Calculations on cubic V5Mn7Fe4 (P-43m, no. 215) with r2SCAN meta-GGA yield a net moment of 22.17 μB/formula unit.